DFT results

crystal  space group  functional  result
tetragonal MoIrCo<sub>6</sub>  P4/mmm, tetragonal  SOGGA  cell volume 88.56 Å³; number of formula units Z 1
orthorhombic Na<sub>6</sub>O<sub>2</sub>ClBr  Cmmm, orthorhombic  HSE06  cell volume 370.9 Å³; number of atoms in the cell 20; volume per atom 18.55 Å³
tetragonal ScNbO<sub>4</sub>  I4<sub>1</sub>/a, tetragonal  r2SCAN  cell volume (24 atoms) 262.3 Å³
cubic TiCoNiIn  F-43m, cubic  r2SCAN  cell volume 225.9 Å³; number of atoms in the cell 16
orthorhombic Nb<sub>3</sub>Al<sub>5</sub>  Cmmm, orthorhombic  r2SCAN  cell volume 260.8 Å³; number of formula units Z 2
hexagonal IrCo<sub>3</sub>  P-6m2, hexagonal  PBEsol  cell volume 46.42 Å³; number of atoms in the cell 4
antiperovskite Ba<sub>3</sub>SnO  Pm-3m, cubic  MACE-MPA-0 (machine-learned potential)  cell volume 165.8 Å³; number of formula units Z 1
trigonal Yb<sub>2</sub>O<sub>2</sub>(CN<sub>2</sub>)  P-3m1, trigonal  r2SCAN  cell volume (7 atoms) 92.54 Å³; volume per atom 13.22 Å³
cubic Ta<sub>2</sub>ReMn  Fm-3m, cubic  r2SCAN  cell volume 244.5 Å³; number of atoms in the cell 16; volume per atom 15.28 Å³
rhombohedral LiScSe<sub>2</sub>  R-3m, rhombohedral  r²SCAN+rVV10  cell volume (hexagonal axes, Z = 3) 244.3 Å³
cubic PbGe  F-43m, cubic  LDA  cell volume (Z = 4) 249.7 Å³
tetragonal TiNb<sub>14</sub>V  P4/mmm, tetragonal  r2SCAN  cell volume 284.2 Å³; number of atoms in the cell 16
orthorhombic LuScZr<sub>2</sub>O<sub>7</sub>  Imma, orthorhombic  r2SCAN  cell volume 546.9 Å³; number of formula units Z 4
parageorgbokiite (Cu<sub>5</sub>O<sub>2</sub>(SeO<sub>3</sub>)<sub>2</sub>Cl<sub>2</sub>)  -  r2SCAN  cell volume 464.1 Å³; number of formula units Z 2
monoclinic Cs<sub>4</sub>Te<sub>3</sub>SeS<sub>2</sub>  Pm, monoclinic  r²SCAN+rVV10  cell volume 375.7 Å³; number of atoms in the cell 10
Rb2NaLiSe2  P-4m2  LDA  cell volume (6 atoms) 160.3 Å³
B2 FeSi  -  LDA  cell volume (2 atoms) 20.04 Å³
tetragonal Ta<sub>3</sub>SbSe<sub>10</sub>  P4mm, tetragonal  PBE  cell volume (14 atoms) 622.0 Å³; volume per atom 44.43 Å³
orthorhombic NbW<sub>3</sub>  Immm, orthorhombic  HSE06  cell volume (8 atoms) 129.7 Å³
cubic PdPtCuZn  F-43m, cubic  r2SCAN  cell volume (16 atoms) 217.6 Å³
γ-Ni  -  r2SCAN  cell volume (4 atoms) 42.11 Å³
rhombohedral MgNiTi<sub>2</sub>O<sub>6</sub>  R3, rhombohedral  r²SCAN+U  cell volume (hexagonal axes) 305.7 Å³; number of atoms in the cell 30; volume per atom 10.19 Å³
monoclinic Mg<sub>3</sub>ZnO<sub>4</sub>  C2/m, monoclinic  rigid-ion Morse (force field)  cell volume 150.5 Å³; number of formula units Z 2; volume per atom 9.406 Å³
tetragonal Sc<sub>2</sub>InN<sub>3</sub>  P4/nmm, tetragonal  PBEsol  cell volume (12 atoms) 139.3 Å³
cubic ordered Mo<sub>0.25</sub>W<sub>0.75</sub>  Fm-3m, cubic  PBE  cell volume 256.7 Å³; number of atoms in the cell 16
Rb2CrF6  Fm-3m  PBEsol  cell volume 607.3 Å³; number of formula units Z 4
tetragonal ordered Ga<sub>0.5</sub>Al<sub>0.5</sub>F<sub>2</sub>  P4/mmm, tetragonal  r²SCAN+D4  cell volume (6 atoms) 79.32 Å³
La4Ga2O  I4/mmm  MACE-MPA-0 (machine-learned potential)  cell volume (14 atoms) 381.6 Å³
tetragonal V<sub>4</sub>W<sub>3</sub>  I4/mmm, tetragonal  r2SCAN  cell volume 201.6 Å³; number of atoms in the cell 14; volume per atom 14.40 Å³
cubic RuAu<sub>3</sub>  Pm-3m, cubic  LDA  cell volume (Z = 1) 63.17 Å³
orthorhombic Cu<sub>2</sub>HgSnSe<sub>4</sub>  Amm2, orthorhombic  MACE-MPA-0 (machine-learned potential)  cell volume 411.5 Å³; number of atoms in the cell 16
rhombohedral SnSi<sub>3</sub>CGe<sub>3</sub>  R3m, rhombohedral  r2SCAN  cell volume (hexagonal axes) 478.4 Å³; number of atoms in the cell 24; volume per atom 19.93 Å³